r2SCAN+U run on CeLi₂O₄V (#119) finished: magnetic moment = 0.00 μB per atom
DFT (r2SCAN) run on N₂Sr₃ (#148) finished: mean Bader basin volume (Sr) = 22.5 Å³, mean Bader basin volume (N) = 26.0 Å³
DFT (r2SCAN) run on AtCs₅Pt₂ (#140) finished: calculated least direct gap = 1.28 eV, calculated band gap with spin-orbit coupling = 0.96 eV, calculated least direct gap with spin-orbit coupling = 0.96 eV
DFT (r2SCAN) run on RbHg(OCN)3 (Pnma) finished: electron effective mass = 3.80 electron masses
r2SCAN + SOC run on Ca₄GeN₄ (#14), positive charge carriers (holes) finished: Seebeck coefficient at 300 K (doping 1e+18 per cm³) = 670 μV/K, Seebeck coefficient at 300 K (doping 1e+19 per cm³) = 472 μV/K, Seebeck coefficient at 300 K (doping 1e+20 per cm³) = 279 μV/K, Seebeck coefficient at 300 K (doping 1e+21 per cm³) = 112 μV/K
DFT (r2SCAN) run on Li₃NbO₄ (#12) finished: energy above hull = 62 meV/atom, cohesive energy = 5.38 eV/atom, density = 3.97 g/cm³
r2SCAN + SOC run on Bi6GeSe10 (R-3m) (remark: The undoped crystal's own electrons and holes change the coefficient by 10 μV/K or more up to 10¹⁸ per cm³ at 300 K, up to 10¹⁹ at 600 K and up to 10²⁰ at 900 K, and the second set's often at heavier doping and lower temperature too. Those values, of which some even have their sign reversed, hang on the gap, and on giving electrons and holes the same relaxation time. r2SCAN usually makes a gap too narrow. HSE06 gives these bands a gap of 0.18 eV) finished: undoped Seebeck coefficient (300 K) = -71 μV/K
DFT (r2SCAN) run on Bi₃HfZr₁₂ (#47) finished: permittivity at 633 nm (ε1) = -3.2, permittivity at 633 nm (ε2) = 24
WC run on Br₃InK (#146) finished: volume = 35.5 Å³ per atom
r2SCAN with HSE06 band edges run on Ga₂O₄Sr (#14), interstitial strontium (Srᵢ), in the growth regime where the defect forms most readily (remark: further charges may be stable) finished: formation energy with Fermi level in mid gap = -1.20 eV
DFT (r2SCAN) run on Ge₈Ni₃Y₄ (#25) finished: unscreened plasma energy of free electrons = 4.03 eV, least unscreened plasma energy over polarisations = 2.16 eV, lowest plasmon = 16.14 eV, sunlight absorbed by an opaque piece = 46 %, daylight through a 10 nm film = 25 %, width of hyperbolic range = 0.00 eV
DFT (r2SCAN) run on Au₃BaCu₂ (#191) finished: plasma frequency = 4.99 eV, rms Fermi velocity = 6.75 ×10⁵ m/s, resistivity times mean free path = 15.5 ×10⁻¹⁶ Ω m², lowest plasma frequency = 4.41 eV, highest plasma frequency = 5.99 eV, resistivity times mean free path along best axis = 10.1 ×10⁻¹⁶ Ω m²
r2SCAN+rVV10, for the best-conducting or the mean polarisation run on Pb3Sb8 (R-3m) (remark: above a zero of ε1 at 0.10 eV that is too damped to count) finished: energy of the lowest plasmon for the best-conducting or the mean polarisation = 14.52 eV
r2SCAN + SOC run on BrF₂LiPb (#63) finished: valence spin splitting = 0.00 meV, valence spin splitting coefficient α = 0.00 eV Å, conduction spin splitting = 0.00 meV, conduction spin splitting coefficient α = 0.00 eV Å
r2SCAN+rVV10 run on Hg₂SiTe₄ (#121) finished: distance to the next valence band = 0.00 eV
DFT (r2SCAN) run on BaAg2Si2 (P4/nmm) finished: width of hyperbolic range = 0.00 eV, mean interband ε2 from 800 to 2500 nm = 25